compound  symmetry  case  functional  remark  result
Fm-3m Ar(100) on I4/mmm Ca4Sb2O(001)  -  -  r²SCAN+rVV10  -  W_sep 0.103 J m-2; shortest interatomic distance across the interface 3.14 Å; interfacial dipole -0.528 eV
PtS₂Cl₆  #2  -  r²SCAN+D3(BJ)  -  V/N 25.1 Å3/atom
D019 Ni₃Sn  -  -1.6% biaxial strain in the (10-10) plane  GGA-PBEsol  -  lowest zone-centre optic mode frequency (negative when imaginary) 100.6 cm⁻¹
hafnium gallium arsenide (Hf₆GaAs₂)  #189  -  r²SCAN  -  ω_p 2.37 eV; rms electron group velocity at E_F 4.36 ×10⁵ m/s; ρλ 39.1 ×10⁻¹⁶ Ω m²; smallest principal plasma frequency 1.53 eV; plasma frequency along the direction where it is highest 3.49 eV; resistivity–mean free path product along the best axis 18.7 ×10⁻¹⁶ Ω m²
iron nickel ruthenium germanide (FeNiRuGe)  #216  -  r²SCAN  -  optical dielectric constant (real part, 633 nm) 13; ε_2 at 633 nm 21
gallium zirconium iodide (Ga₂ZrI₆)  #148  at 300 K  r²SCAN+rVV10  -  phonon frequency below which 50% of the heat is carried for a grain size of 100 nm 25 cm⁻¹; phonon frequency below which 90% of the heat is carried for a grain size of 100 nm 69 cm⁻¹
Fe₇Al intermetallic  #139  +3.6% biaxial strain in the (001) plane  PBEsol+DMFT  -  largest paramagnetic-state d-shell local moment at long times 2.163 μ_B; maximum instantaneous local moment of a d shell 2.521 μ_B
PuOs₂ intermetallic  #194  -  r²SCAN  -  Pu 6d partial density of states at the Fermi level per eV per Pu atom 0.33; Pu 5f partial density of states at the Fermi level per eV per Pu atom 1.64; Os 5d partial density of states at the Fermi level per eV per Os atom 0.77
AgTi₄ intermetallic  #139  -  PET-OMat-S (machine-learned potential)  -  lowest zone-centre optic mode frequency (negative when imaginary) 91.95 cm⁻¹
Sr3Cr(BO3)3  R-3  -  r²SCAN+U and HSE06  -  high-frequency dielectric constant 3.17; ε_ionic 6.39; optical index n 1.78; birefringence 0.049; reflectivity below the band gap 0.079; electronic part of the polarisability (α_el) 18.7 Å³ per formula unit
Y₅SbSe₅  #12  -  r²SCAN+rVV10  -  interband ε_2 at 0.5 eV 6.8; interband ε_2 at 0.75 eV 8.2; interband ε_2 at 1 eV 4.3; interband ε_2 at 1.25 eV 2.5; interband ε_2 at 1.5 eV 1.2; interband ε_2 at 2 eV 0.82
Cs2KInSb2  Ibam  -  r²SCAN+rVV10  -  bulk modulus B 15.2 GPa
RuIrNi₂Al₄ intermetallic  #25  +0.75% biaxial strain in the (001) plane  r²SCAN  -  strain energy 1.715 meV/atom; half-trace of the in-plane stress tensor (compression negative) 2.898 GPa
Mg₆Ag₅Ga intermetallic  #65  -  r²SCAN  -  V/N 18.1 Å3/atom
sodium neodymium dysprosium sulfide (Na₂NdDyS₄)  #10  -  r²SCAN  4f levels left out  E above hull 6 meV/atom; volumetric mass density 4.24 g cm⁻³
LuGe₂TaO₈  #82  on the lattice of ScGe2TaO8  r²SCAN  -  average nearest-neighbor distance ⟨d_NN⟩ 1.816 Å; mean Lu-site bond distance (CN = 8) 2.239 Å